Calculated properties

1. orthorhombic Li8Sm7Ge10 (Cmmm): r2SCAN meta-GGA optical reflectivity R at 450 nm 46 %, optical reflectivity R at 550 nm 47 %, optical reflectivity R at 633 nm 46 %, optical reflectivity R at 650 nm 46 %
2. FeB-type MnB (Pnma): r2SCAN meta-GGA resistivity × MFP, worst axis 26.1 ×10⁻¹⁶ Ω m², degree of transport spin polarisation -25 %
3. tetragonal WPt6Au (P4/mmm): r2SCAN meta-GGA optical absorption per unit volume of a small spherical particle in water between 400 and 700 nm 8.8 μm²/μm³, optical absorption per unit volume of a small spherical particle in water between 700 and 1350 nm 2.2 μm²/μm³
4. monoclinic CuSeO3 (P21/c): r2SCAN+rVV10 shortest Se–O distance 1.69 Å, shortest Cu–O distance 1.90 Å
5. tetragonal ScZrTiAl (P4/nmm): r2SCAN meta-GGA optical absorption per unit volume of a small spherical particle in water between 400 and 700 nm 16 μm²/μm³, optical absorption per unit volume of a small spherical particle in water between 700 and 1350 nm 4.8 μm²/μm³
6. In2SnGeS4 (P2/m): PET-OMat-S (machine-learned potential) incompressibility 57 GPa
7. glassy germanium-arsenic-tellurium (17 at.% Ge, 10 at.% As and 73 at.% Te): r2SCAN+rVV10 (remark: a learned potential made the glass; this method failed its lab check; its conductivities tend to be low) diffuson thermal conductivity (Allen-Feldman) at room temperature 0.123 W/mK, thermal diffusivity a (T = 300 K) 0.107 mm²/s
8. monoclinic CaPd2F8 (C2/m): r2SCAN meta-GGA ΔH_f -2.17 eV/atom
9. cubic Al2RuPd (Fm-3m): optB88-vdW ΔH_f -0.77 eV/atom
10. LaRh4Zn8 (I4/mmm): r2SCAN meta-GGA width of the energy range where the principal components of Re ε differ in sign 0.00 eV, avg. Im ε_inter for λ from 800 to 2500 nm 44
11. Ag2CdGeTe2Se2 (C2), F on Se's site: HSE06 hybrid DFT (remark: further charges may be stable) (1+/1−) transition level above the valence band 0.77 eV, (1+/1−) transition level below the conduction band 0.03 eV
12. monoclinic BaFe2Se3 (Pm): r2SCAN+rVV10 and PBEsol+U elastic constant C44 22.5 GPa, elastic constant C55 9.6 GPa, elastic constant C66 21.5 GPa, elastic constant C15 2.9 GPa, elastic constant C25 1.0 GPa, elastic constant C35 -2.3 GPa